Calculations on Li at the Ca position in Ag2CaO4 [I4_1/a] with HSE (remark: further charges may be stable) yield a transition level above valence band (0/-1) of 0.94 eV and a transition level below conduction band (0/-1) of 1.54 eV.
Calculations on Se on P's site in Ba2In5P5 [Pnma] (site 4c at 0.38 0.25 0.51) with r2SCAN+rVV10 with HSE06 band edges yield a transition level above valence band (+1/0) of 0.84 eV and a transition level below conduction band (+1/0) of 0.02 eV.
Calculations on Y on the Cs site in Cs3YP2O8 [P2_1] (site at 0.33 0.6 0.96, multiplicity 2, Wyckoff letter a) with r2SCAN with HSE06 band edges (remark: further charges may be stable) yield a transition level above valence band (+2/+1) of 4.85 eV, a transition level below conduction band (+2/+1) of 1.40 eV, a transition level above valence band (+1/0) of 5.37 eV and a transition level below conduction band (+1/0) of 0.89 eV.
With r2SCAN with HSE06 band edges, we obtain for N at the O position in calcite-type InBO3 a transition level above valence band (0/-1) of 2.85 eV and a transition level below conduction band (0/-1) of 1.85 eV.
With HSE, we obtain for the Mg self-interstitial in CaAl2Si2-type Mg2BaAs2 (remark: further charges may be stable) a transition level above valence band (+2/+1) of 1.57 eV, a transition level below conduction band (+2/+1) of 0.10 eV, a transition level above valence band (+1/0) of 1.64 eV and a transition level below conduction band (+1/0) of 0.03 eV.
Calculations on interstitial Dy in Dy2OS2 [Pnma] with HSE (remark: 4f levels left out) yield a transition level above valence band (+3/+2) of 2.11 eV, a transition level below conduction band (+3/+2) of 1.02 eV, a transition level above valence band (+2/+1) of 2.68 eV, a transition level below conduction band (+2/+1) of 0.45 eV, a transition level above valence band (+1/0) of 3.00 eV and a transition level below conduction band (+1/0) of 0.13 eV.
Calculations on N at the O position in Ta2BaO6 [P-31m] with HSE yield a transition level above valence band (+3/+2) of 0.37 eV, a transition level below conduction band (+3/+2) of 5.56 eV, a transition level above valence band (+2/+1) of 1.67 eV, a transition level below conduction band (+2/+1) of 4.26 eV, a transition level above valence band (+1/-1) of 1.87 eV and a transition level below conduction band (+1/-1) of 4.06 eV.
With r2SCAN+rVV10 with HSE06 band edges, we obtain for N at the Te position in ZnMgLa2Te5 [Cmc2_1] (site at 0 0.29 0.02, multiplicity 4, Wyckoff letter a) (remark: further charges may be stable) a transition level above valence band (+1/-1) of 0.07 eV and a transition level below conduction band (+1/-1) of 1.31 eV.
Calculations on an Ag vacancy defect in Ag2SiSe3 [P2_1/c] (4e Wyckoff site, (x, y, z) = (0.27, 0.54, 0.76)) with HSE yield a transition level above valence band (0/-1) of 0.13 eV and a transition level below conduction band (0/-1) of 1.55 eV.
Calculations on H vacancy in C13H8AgF3N2O3S2 [P-1] (site 2i at 0.47 0.64 0.51) with r2SCAN+rVV10 with HSE06 band edges yield a transition level above valence band (+1/0) of 0.52 eV, a transition level below conduction band (+1/0) of 2.90 eV, a transition level above valence band (0/-1) of 2.34 eV and a transition level below conduction band (0/-1) of 1.07 eV.
With r2SCAN with HSE06 band edges, we obtain for N at the Se position in Ga4CdAs4Se [R3m] a transition level above valence band (0/-1) of 0.04 eV and a transition level below conduction band (0/-1) of 1.07 eV.
Calculations on Bi on the In site in InBiBa2S5 [Cmc2_1] with DD-RSH-CAM (remark: further charges may be stable) yield a transition level above valence band (+1/0) of 0.49 eV and a transition level below conduction band (+1/0) of 2.12 eV.
With HSE, we obtain for Se on the Cd site in ZnCdSe2 [I-42d] (remark: further charges may be stable) a transition level above valence band (+2/+1) of 0.09 eV, a transition level below conduction band (+2/+1) of 1.81 eV, a transition level above valence band (+1/0) of 0.45 eV, a transition level below conduction band (+1/0) of 1.45 eV, a transition level above valence band (0/-2) of 1.80 eV and a transition level below conduction band (0/-2) of 0.10 eV.
Calculations on Si at the Al position in AlGa7O12 [P-1] with HSE yield a transition level above valence band (+1/0) of 4.34 eV and a transition level below conduction band (+1/0) of 0.04 eV.
With HSE, we obtain for Se on Si's site in Ag2BeSiSe4 [I-4] (remark: further charges may be stable) a transition level above valence band (+1/0) of 0.53 eV, a transition level below conduction band (+1/0) of 1.92 eV, a transition level above valence band (0/-2) of 1.61 eV and a transition level below conduction band (0/-2) of 0.83 eV.
Calculations on Ho at the Sr position in Zn2SrSb2 [P-3m1] with r2SCAN+rVV10 with HSE06 band edges (remark: 4f levels left out) yield a transition level above valence band (+1/0) of 0.37 eV and a transition level below conduction band (+1/0) of 0.01 eV.
Calculations on interstitial H in Ti3O3N2 [Cm] with DD-RSH-CAM yield a transition level above valence band (+1/0) of 2.77 eV.
With r2SCAN with HSE06 band edges, we obtain for N at the O position in tetragonal VLaO4 a transition level above valence band (+1/0) of 1.33 eV, a transition level below conduction band (+1/0) of 3.25 eV, a transition level above valence band (0/-1) of 2.30 eV and a transition level below conduction band (0/-1) of 2.28 eV.
Calculations on Al at the Si position in fresnoite (TiBa2Si2O8) with r2SCAN with HSE06 band edges yield a transition level above valence band (+1/0) of 1.07 eV, a transition level below conduction band (+1/0) of 4.78 eV, a transition level above valence band (0/-1) of 1.24 eV and a transition level below conduction band (0/-1) of 4.61 eV.
Calculations on an Al vacancy defect in SnAlCuSe4 [I-4] with r2SCAN+rVV10 with HSE06 band edges (remark: further charges may be stable) yield a transition level above valence band (-2/-3) of 1.21 eV and a transition level below conduction band (-2/-3) of 0.38 eV.
Calculations on Ag at the Zn position in wurtzite ZnO [P6_3mc] with r2SCAN with HSE06 band edges (remark: further charges may be stable) yield a transition level above valence band (0/-1) of 1.44 eV and a transition level below conduction band (0/-1) of 1.09 eV. In experiments on ZnO (P63mc), the defect level above the valence band is 200 meV (for Ag, acceptor, approximate) and the defect level below the conduction band is 0.23 eV (for Ag, acceptor).
With r2SCAN with HSE06 band edges, we obtain for Sn at the In position in Ga2InN3 [Cmc2_1] a transition level above valence band (+1/0) of 2.15 eV and a transition level below conduction band (+1/0) of 0.02 eV.
With r²SCAN, we obtain for Mg on Al's site in amorphous Zr2Al2O7 (mean over sites) (remark: the same calculation in HSE06 failed its lab check; a learned potential made the glass) a transition level above valence band (0/-1) of 0.32 eV.
Calculations on H vacancy in C13H11ClCuN3 [Cmc21] (site 8b at 0.1 0.19 0.55) with HSE (remark: further charges may be stable) yield a transition level above valence band (0/-1) of 1.45 eV and a transition level below conduction band (0/-1) of 1.02 eV.
Calculations on S at the O position in C2H5NaO6P2Zn [P2_1/c] (4e Wyckoff site, (x, y, z) = (0.43, 0.08, 0.14)) with HSE yield a transition level above valence band (+1/0) of 0.74 eV and a transition level below conduction band (+1/0) of 5.83 eV.
Calculations on Al on the Zn site in AlZnAsSe [R3m] with HSE yield a transition level above valence band (+1/0) of 2.40 eV and a transition level below conduction band (+1/0) of 0.02 eV.
Calculations on Mg at the Al position in Al3GaSb4 [P-43m] with HSE yield a transition level above valence band (0/-1) of 0.04 eV and a transition level below conduction band (0/-1) of 1.08 eV.
With r2SCAN with HSE06 band edges, we obtain for vanadium at the W position in W2LaRbO8 [C2/m] (Wyckoff site 4i, x = 0.3, y = 0, z = 0.07) a transition level above valence band (+2/+1) of 1.22 eV, a transition level below conduction band (+2/+1) of 3.97 eV, a transition level above valence band (+1/-1) of 1.43 eV, a transition level below conduction band (+1/-1) of 3.77 eV and a transition level above valence band (-1/-2) of 4.50 eV.
Calculations on Si at the Sn position in rutile SnO2 [P4_2/mnm] with r²SCAN yield a transition level above valence band (+1/0) of -0.10 eV.
Calculations on Mo on the La site in MoLa2O6 [I4_1/acd] with r2SCAN with HSE06 band edges yield a transition level above valence band (+3/+2) of 2.45 eV, a transition level below conduction band (+3/+2) of 1.55 eV, a transition level above valence band (+2/+1) of 2.49 eV, a transition level below conduction band (+2/+1) of 1.51 eV, a transition level above valence band (+1/0) of 3.37 eV and a transition level below conduction band (+1/0) of 0.63 eV.
Calculations on interstitial H in orthorhombic ZnSiN2 with r2SCAN with HSE06 band edges yield a transition level above valence band (+1/-1) of 3.49 eV and a transition level below conduction band (+1/-1) of 1.36 eV.
Calculations on Ra on In's site in Ra2In2O5 [Ima2] (site 4b at 0.25 0.56 0.02) with r2SCAN with HSE06 band edges (remark: further charges may be stable) yield a transition level above valence band (0/-1) of 1.19 eV and a transition level below conduction band (0/-1) of 0.70 eV.